First-principles data

Mo2TeSe3 (Pbcm), temperature: 300, bands: hse06, carriers: electrons, doping: 19 | AMSET without the carriers' screening of phonons (r²SCAN's bands fitted to HSE06's, with spin-orbit coupling) | AMSET electron drift mobility at T = 300 K: 696 cm² V⁻¹ s⁻¹ | second-best-axis μn at 300 K computed with AMSET: 682 cm² V⁻¹ s⁻¹ | polar optical phonon (POP) fraction of intrinsic electron scattering at 300 K: 81 % | 1/τ_POP (electrons, pure crystal, 300 K): 3.2 per ps | AMSET-calculated mobility at 300 K for an electron concentration of 10¹⁹ cm⁻³: 140 cm² V⁻¹ s⁻¹ | σ (AMSET, ne = 10¹⁹ cm⁻³, T = 300 K): 224 S/cm